With DFT (r2SCAN), we obtain for Ir5V4Mg [P4/mmm] a relative change in magnetic moment per unit volumetric strain, (dM/M)/(dV/V) of 3.65 and a K of 232 GPa.

Calculations on Fe15Ge [Cmmm] with DFT (r2SCAN) yield a relative change in magnetic moment per unit volumetric strain, (dM/M)/(dV/V) of 0.60 and a K of 172 GPa.

With r²SCAN+rVV10, we obtain for TiHf2Te4 [C2/m] a relative change in magnetic moment per unit volumetric strain, (dM/M)/(dV/V) of 2.03 and a K of 57.5 GPa.

With DFT (r2SCAN), we obtain for CoTbGe [Pnma] (remark: 4f moments left out) a relative change in magnetic moment per unit volumetric strain, (dM/M)/(dV/V) of 2.84 and a K of 76.2 GPa.

Calculations on MnSn2SbS5 [Cmc21] with r²SCAN+rVV10 yield a relative change in magnetic moment per unit volumetric strain, (dM/M)/(dV/V) of -0.08 and a K of 18.7 GPa.

With DFT (r2SCAN), we obtain for Co2CaAs2 [I4/mmm] a relative change in magnetic moment per unit volumetric strain, (dM/M)/(dV/V) of 0.60 and a K of 89.7 GPa.

Calculations on Ga2AuIr2MnTi2 [Pmm2] with DFT (r2SCAN) yield a relative change in magnetic moment per unit volumetric strain, (dM/M)/(dV/V) of 2.17 and a K of 152 GPa.